{"compound": "Mg2Zn2STe3", "space_group": "Pmm2", "system": "+3% uniaxial strain along [100]", "method": "r2SCAN meta-GGA", "energy relative to the unstrained cell [meV/atom]": 4.106, "uniaxial stress, positive in tension [GPa]": 1.515}
{"compound": "orthorhombic Be4CdS2Se3", "space_group": "Imm2", "system": "uniaxially strained by +1.5% along [010]", "method": "PET-OMat-S (machine-learned potential)", "energy relative to the unstrained cell [meV/atom]": 1.384, "uniaxial stress, positive in tension [GPa]": 1.609}
{"compound": "zinc blende magnesium selenide", "system": "-1.5% isotropic strain within the (110) plane", "method": "r2SCAN meta-GGA", "energy relative to the unstrained cell [meV/atom]": 3.160, "mean in-plane stress, positive in tension [GPa]": -1.243}
{"compound": "A15 PdV3", "system": "[110]–[001] shear strain: +1.2%", "method": "MACE-MPA-0 (machine-learned potential)", "energy relative to the unstrained cell [meV/atom]": 0.357, "shear stress [GPa]": 0.691}
{"compound": "orthorhombic WAs", "space_group": "Pnma", "system": "+1% isotropic strain within the (001) plane", "method": "CHGNet 0.3.0 (machine-learned potential)", "energy relative to the unstrained cell [meV/atom]": 1.312, "mean in-plane stress, positive in tension [GPa]": 1.233}
{"compound": "Tl2Cu2ZrSe4", "space_group": "C2/m", "system": "+1% biaxial strain in the (001) plane, other dimensions held", "method": "r2SCAN meta-GGA", "energy relative to the unstrained cell [meV/atom]": 1.406, "mean in-plane stress, positive in tension [GPa]": 1.064}
{"compound": "CaV2O6", "space_group": "C2/m", "system": "-1.5% uniaxial strain along [010]", "method": "r2SCAN meta-GGA", "energy relative to the unstrained cell [meV/atom]": 1.616, "uniaxial stress, positive in tension [GPa]": -2.349}
{"compound": "rock-salt CaO", "space_group": "Fm-3m", "system": "+1% biaxial strain in the (110) plane", "method": "PET-OMat-S+D3(BJ) (machine-learned potential)", "energy relative to the unstrained cell [meV/atom]": 1.999, "mean in-plane stress, positive in tension [GPa]": 2.305}
{"compound": "orthorhombic Hg3CdTe4", "space_group": "Pmn2_1", "system": "-2.25% isotropic strain within the (001) plane", "method": "PET-OMAD-S (machine-learned potential)", "energy relative to the unstrained cell [meV/atom]": 8.034, "mean in-plane stress, positive in tension [GPa]": -1.739}
{"compound": "Ti2Cr2CN3", "space_group": "Cmm2", "system": "+1.5% uniaxial strain along [001], other dimensions held", "method": "MACE-MPA-0 (machine-learned potential)", "energy relative to the unstrained cell [meV/atom]": 1.885, "uniaxial stress, positive in tension [GPa]": 4.285}
{"compound": "delafossite silver indium oxide", "space_group": "R-3m", "system": "uniaxially strained by -3% along [11-20]", "method": "DFT (PBEsol)", "energy relative to the unstrained cell [meV/atom]": 5.668, "uniaxial stress, positive in tension [GPa]": -4.190}
{"compound": "rhombohedral NiTa8C4S8", "space_group": "R-3m", "system": "+1% (0001) biaxial strain, out-of-plane dimension fixed", "method": "PET-OMat-S (machine-learned potential)", "energy relative to the unstrained cell [meV/atom]": 2.957, "mean in-plane stress, positive in tension [GPa]": 3.039}